formula, symmetry, case, experimental value, theory, remark, result
NiGa on AlN(0001), -, -, -, DFT-r2SCAN, -, interfacial energy per unit area (γ_int) 1.70 J/m^2
BaNi₂Ga₃, "Cmcm, #63", -, -, DFT-r2SCAN, -, occupation n_4p per Ga atom 2.5; centre of gravity of the occupied Ga 4p states with respect to the Fermi energy -3.19 eV
Zn₂In₂S₅, "P6₃mc, #186", at T = 300 K, -, r2SCAN+rVV10, -, median phonon MFP for thermal transport 31 nm; median group speed of heat-conducting phonon modes 2.1 km s⁻¹; κ-weighted median phonon relaxation time 15 ps
Ba₂AgSn₆, "P3̄m1, #164", -, -, DFT-r2SCAN, -, CIELAB lightness L* 83; a* (CIELAB colour) -1; b* coordinate in CIELAB colour space 1; colour coordinate C* (CIELAB) 1
Al₄B₆O₁₅, "R3, #146", -, -, DFT-r2SCAN, -, mh* (ab plane) 9.9 m_e; hole eff. mass (c direction) 2.4 m_e
AgSbBr4, C2/c, -, -, r2SCAN+rVV10, -, Vzz at the Ag nucleus 4.15 ×10²¹ V/m²; η of the EFG at Ag 0.28; Vzz at the Sb nucleus -8.16 ×10²¹ V/m²; η of the EFG at Sb 0.82; magnitude of the Sb quadrupole coupling constant 107 MHz; highest zero-field quadrupole resonance frequency of the Sb nuclei 29.2 MHz
NiRu, "Pm3̄m, #221", using the NiMn cell parameters, -, AM05, without LO-TO splitting, ω_max(Γ) 247 cm⁻¹
GeS₂, "I4̄2d, #122", "ε_[110] = -1.2%, uniaxial", "unstrained GeS2 (amorphous): optical gap 3.07 eV (298 K, Tauc gap)", DFT-HSE06, "doubtful: the k-points may have missed a band edge, or a crossing of bands", theoretical electronic band gap 3.83 eV
Sc₂IrAl₃, "R3̄m, #166", -, -, DFT-r2SCAN, -, plasma frequency ωp 4.28 eV; RMS Fermi velocity 4.50 ×10⁵ m/s; ρλ 12.8 ×10⁻¹⁶ Ω m²; lowest plasma frequency ωp 4.18 eV; ħω_p (max) 4.48 eV; ρ × λ (best axis) 11.1 ×10⁻¹⁶ Ω m²
Na₄LiNp₃N₈, "R3̄m, #166", -, -, r2SCAN shifted to the HSE06 gap, -, long-wavelength limit of the optical refractive index n∞ 2.69; ion-clamped dielectric constant 7.23; optical constant n at 589 nm 3.22; long-wavelength refractive-index anisotropy 0.734; birefringence value (Δn) at λ = 589 nm 1.209; optical absorption edge at 1 μm⁻¹ (direct transitions only) 2.03 eV
RbCeAlS4, P21/m, -, -, r2SCAN + spin-orbit coupling, -, valence-band spin-splitting energy 0.00 meV; coefficient α of the SOC-induced valence-band spin splitting 0.00 eV Å; CB spin splitting 0.00 meV; conduction-band spin-splitting coefficient α 0.00 eV Å
EuNiIn₂, "Cmcm, #63", -, -, DFT-r2SCAN, -, elastic tensor component C11 108 GPa; elastic tensor component C12 46.7 GPa; elastic tensor component C13 58.9 GPa; elastic tensor component C22 64.2 GPa; elastic tensor component C23 40.2 GPa; elastic tensor component C33 103 GPa
SbP₃, "R3, #146", -, -, HSEsol, -, theoretical electronic band gap 1.31 eV
LiGd₃S₄, "Pm3̄m, #221", -, -, DFT-r2SCAN, -, mean atomic volume 21.4 Å^3/atom
MnO4, P2/m, spins alternating (100) planes, -, DFT (LDA), -, magnetic moment 0.00 Bohr magnetons per atom
MnAl2Si, P21/c, -, -, DFT-r2SCAN, -, formation energy from the elements -0.15 eV atom⁻¹